{"compound": "AlCrSbO₆", "space_group": "P4₂nm", "system": "at 600 K", "method": "r2SCAN+U", "lattice thermal conductivity [W/(m K)]": 8.2, "isotopically pure lattice thermal conductivity [W/(m K)]": 8.2, "lattice thermal conductivity in 100 nm grains [W/(m K)]": 6.1, "lattice thermal diffusivity [mm²/s]": 2.2, "isochoric heat capacity [MJ/(m³ K)]": 3.75, "heat capacity weighted anharmonic linewidth percent of frequency": 2.2}
{"compound": "cadmium bromide/In2Se3-down heterobilayer", "method": "HSE06 with r2SCAN's spin-orbit shift", "calculated lower sheet's gap [eV]": 1.50, "calculated upper sheet's gap [eV]": 4.38}